Calculated properties

Task: estimate the GFN1-xTB (tight binding) result for SiC (P63/mmc).
Answer: cell volume V 38.25 Å³, number of atoms in the cell 4 and volume per atom 9.562 Å³

Task: estimate the hybrid DFT (HSE06) result for Pt5Pd3Se8 (Pmmm).
Answer: unit cell volume (16 atoms) 346.9 Å³

Q: What does DFT (r2SCAN) give for Hf2Cu2O5 (Immm)?
A: The volume of the conventional unit cell is 223.6 Å³ and the number of formula units Z is 2.

Q: What does DFT (LDA) give for beta-oxygen?
A: The unit cell volume (hexagonal axes) is 90.58 Å³ and the number of atoms in the cell is 6.

Q: What does hybrid DFT (HSE06) give for AlBi3O6 (Cmc21)?
A: The unit cell volume (Z = 4) is 618.8 Å³.

Q: What does LAK give for tantalum metal (Im-3m)?
A: The volume of the conventional unit cell (2 atoms) is 38.02 Å³.

Task: estimate the DFT-PBEsol result for BaSrNb2O6 (Fm-3m).
Answer: cell volume V (40 atoms) 529.8 Å³

Task: estimate the SOGGA result for Al4Ni (I4/mmm).
Answer: volume of the unit cell (10 atoms) 143.6 Å³

Q: What does r2SCAN+rVV10 give for LiKCs2Br4 (I-42m)?
A: The volume of the unit cell is 561.9 Å³ and the number of formula units Z is 2.

Q: What does PET-OMat-S (machine-learned potential) give for spinel copper(II) gallate?
A: The unit-cell volume (Z = 8) is 602.3 Å³.

Task: estimate the DFT (r2SCAN) result for TiScO (P4/nmm).
Answer: unit cell volume (Z = 2) 80.10 Å³

Q: What does r2SCAN+D3(BJ) give for C7H8N4O (P21)?
A: The cell volume V is 366.8 Å³ and the number of atoms in the cell is 40.

Task: estimate the r2SCAN+U result for nickel dichromate (I41/a).
Answer: unit cell volume (Z = 16) 2829 Å³

Q: What does r2SCAN+U give for cobalt monoxide (C2221)?
A: The volume of the unit cell (24 atoms) is 232.8 Å³.

Task: estimate the DFT-PBEsol result for MnZnSnCuSe4 (C2).
Answer: volume of the unit cell 384.8 Å³ and number of atoms in the cell 16

Q: What does r2SCANh give for Si-wadeite (potassium tetrasilicate)?
A: The conventional cell volume is 359.1 Å³ and the number of atoms in the cell is 30.

Q: What does optB88-vdW give for MgHf2C (P63/mmc)?
A: The unit cell volume (Z = 2) is 145.5 Å³ and the volume per atom is 18.19 Å³.

Q: What does PET-MAD-S 1.6 (machine-learned potential) give for Sb6TeSe3 (Pm)?
A: The conventional cell volume is 291.1 Å³, the number of atoms in the cell is 10 and the volume per atom is 29.11 Å³.

Task: estimate the DFT (r2SCAN) result for AlAu (P4/nmm).
Answer: cell volume V 66.91 Å³ and number of atoms in the cell 4

Task: estimate the r2SCAN+U+rVV10 result for FeCs3Cl4F2 (P4/mmm).
Answer: volume of the conventional unit cell (10 atoms) 267.3 Å³

Q: What does DFT-PBEsol give for InAu3 (Pmmn)?
A: The conventional cell volume is 143.2 Å³ and the number of atoms in the cell is 8.

Q: What does vdW-DF2 give for RuNaRbF6 (P312)?
A: The conventional cell volume is 169.8 Å³, the number of formula units Z is 1 and the volume per atom is 18.87 Å³.

Q: What does r2SCAN+rVV10 give for TaWC2 (P-3m1)?
A: The volume of the conventional unit cell (12 atoms) is 128.6 Å³.

Task: estimate the r2SCAN+rVV10 result for Ag2LiBr3 (Cc).
Answer: cell volume V 662.2 Å³ and number of formula units Z 4